Calculated properties

Compound & Symmetry & Theory & Remark & Result \\
\hline
orthorhombic MnAg$_{3}$ & No. 65 & PET-OMat-S (machine-learned potential) & not the ground state & volume of the conventional unit cell (8 atoms) 138.3 Å³ \\
manganese aluminate spinel & No. 227 & r²SCAN & - & volume of the conventional unit cell 550.5 Å³; number of formula units Z 8 \\